Calculated properties

Compound & Space group & Case & Method & Remark & Result \\
\hline
SbZn2 & C2/m & - & r2SCAN meta-GGA & - & zz component of the Sb electric-field-gradient tensor in its principal axis system 16.7 ×10²¹ V/m²; (Vxx − Vyy)/Vzz at the Sb site 0.79; size of the Sb NMR quadrupolar coupling CQ 220 MHz; Sb NQR frequency ν_NQR (highest line) 60.1 MHz \\
orthorhombic antiperovskite Ca3GeO & Pnma & - & r2SCAN meta-GGA & - & vibrational free energy at 50 K 38 meV/atom; vibrational free energy at 100 K 35 meV/atom; vibrational free energy at 200 K 18 meV/atom; vibrational free energy at 298 K -8 meV/atom; vibrational free energy at 600 K -130 meV/atom; vibrational free energy at 1000 K -351 meV/atom \\
MoO4Zr & I4_1/amd & - & r²SCAN+U & - & Mo atomic magnetic moment μ(Mo) 1.31 μ_B \\
PbS2 & Pa-3 & - & PET-OMat-S (machine-learned potential) & - & cell volume per atom 28.3 Å³ per atom \\
InSb3S6 & P21/m & electrons & r²SCAN + spin-orbit coupling & - & maximum S²σ/τ at 300 K 8.8 ×10¹⁰ W/(m K² s); maximum S²σ/τ at 600 K 14 ×10¹⁰ W/(m K² s); maximum S²σ/τ at 900 K 22 ×10¹⁰ W/(m K² s) \\
In3WO6 & P2/c & - & r2SCAN meta-GGA & the magnetic order is undecided & net magnetic moment μ 0.09 μB/atom \\
Mn5Ir & Amm2 & - & r2SCAN meta-GGA & - & C11 253 GPa; C12 49.0 GPa; C13 40.6 GPa; C22 175 GPa; C23 107 GPa; C33 175 GPa \\
alpha-Al2O3 & R-3c & defect pair of a carbon substitutional on aluminum and a carbon substitutional on aluminum & HSE06 hybrid DFT & C_Al–C_Al(-6) may not be converged; shallow levels aren't counted & lowest stable charge state -6 e \\
Ba2O5Ta & Pnma & - & r2SCAN meta-GGA & - & zz component of the Ta electric-field-gradient tensor in its principal axis system -20.0 ×10²¹ V/m²; (Vxx − Vyy)/Vzz at the Ta site 0.56; size of the Ta NMR quadrupolar coupling CQ 1535 MHz; Ta NQR frequency ν_NQR (highest line) 318 MHz \\
AgBa2HfS5 & Cmc2_1 & - & r²SCAN+rVV10 & - & mean Bader charge on silver atoms 0.43 e; mean Bader charge on barium atoms 1.47 e; mean Bader charge on hafnium atoms 2.26 e; mean Bader charge on sulfur atoms -1.13 e \\
KNpO6Pb2 & C2/m & - & r2SCAN meta-GGA & - & zz component of the Np electric-field-gradient tensor in its principal axis system 89.6 ×10²¹ V/m²; (Vxx − Vyy)/Vzz at the Np site 0.53 \\
BO8Si3Tl & P-1 & - & r2SCAN meta-GGA & - & number of electrons in occupied 6s states per Tl atom 1.9; thallium 6s band centre (filled states only, valence band top at zero) -2.04 eV; number of electrons in occupied 6p states per Tl atom 0.4; thallium 6p band centre (filled states only, valence band top at zero) -2.60 eV; number of electrons in occupied 3p states per Si atom 0.9; silicon 3p band centre (filled states only, valence band top at zero) -5.22 eV \\